Simulation summary

## Ti2TaO6 (P42nm, no. 102)
r2SCAN+U results
mean Bader basin volume (Ti): 7.5 Å³
mean Bader basin volume (Ta): 8.9 Å³
mean Bader basin volume (O): 12.6 Å³

## indium(II) telluride (C2/m, no. 12)
r2SCAN+rVV10 results
mean Bader basin volume (In): 26.7 Å³
mean Bader basin volume (Te): 44.2 Å³

## La2SbSe5 (Pbam, no. 55)
r2SCAN+rVV10 results
mean Bader basin volume (La): 21.2 Å³
mean Bader basin volume (Sb): 20.1 Å³
mean Bader basin volume (Se): 28.7 Å³

## BaTa4O11 (R32, no. 155)
r2SCAN results
mean Bader basin volume (Ba): 23.1 Å³
mean Bader basin volume (Ta): 8.9 Å³
mean Bader basin volume (O): 13.4 Å³

## Yb3Re2O10 (C2/m, no. 12)
r2SCAN results
mean Bader basin volume (Yb): 13.0 Å³
mean Bader basin volume (Re): 9.1 Å³
mean Bader basin volume (O): 12.3 Å³

## BaAgSb (R3m, no. 160)
r2SCAN+rVV10 results
mean Bader basin volume (Ba): 29.1 Å³
mean Bader basin volume (Ag): 26.3 Å³
mean Bader basin volume (Sb): 41.4 Å³

## Y5Ga3 (C2/m)
r2SCAN results
mean Bader basin volume (Y): 20.5 Å³
mean Bader basin volume (Ga): 35.7 Å³

## MnCo (R-3m, no. 166)
r2SCAN results
mean Bader basin volume (Mn): 12.6 Å³
mean Bader basin volume (Co): 12.7 Å³

## EuB6 (Pm-3m)
r2SCAN results
mean Bader basin volume (Eu): 17.8 Å³
mean Bader basin volume (B): 9.0 Å³

## Cs2KCl3 (P-3m1, no. 164)
r2SCAN+rVV10 results
mean Bader basin volume (Cs): 39.3 Å³
mean Bader basin volume (K): 22.3 Å³
mean Bader basin volume (Cl): 39.5 Å³

## Cu2Cd(SeO3)2Cl2 (C2/c, no. 15)
r2SCAN+U results
mean Bader basin volume (Cu): 10.0 Å³
mean Bader basin volume (Cd): 15.8 Å³
mean Bader basin volume (Se): 15.4 Å³
mean Bader basin volume (Cl): 26.6 Å³
mean Bader basin volume (O): 13.6 Å³

## MnNi2AgN (P4/mmm)
r2SCAN results
mean Bader basin volume (Mn): 10.0 Å³
mean Bader basin volume (Ni): 11.0 Å³
mean Bader basin volume (Ag): 17.2 Å³
mean Bader basin volume (N): 8.6 Å³